Simulation summary

r2SCAN+rVV10 run on amorphous Si–C–H (20 at.% Si, 72 at.% C and 8 at.% H, 2.715 g/cc) (remark: a learned potential made the glass) finished: vibrational entropy at 300 K = 0.873 k_B per atom, zero-point energy = 151 meV/atom
r2SCAN+rVV10 run on amorphous Si0.75La0.25O1.875 (remark: a learned potential made the glass) finished: vibrational entropy at 300 K = 2.03 k_B per atom, zero-point energy = 92.6 meV/atom
r2SCAN+rVV10 run on amorphous SiAlBSrOxNy (Si:Al:B:Sr = 58:15:14:13, O:N = 42:58) (remark: a learned potential made the glass) finished: vibrational entropy at 300 K = 1.58 k_B per atom, zero-point energy = 104 meV/atom
r2SCAN+rVV10 run on amorphous Ga0.07Ge0.13Te0.8 (remark: a learned potential made the glass) finished: vibrational entropy at 300 K = 5.83 k_B per atom, zero-point energy = 19.1 meV/atom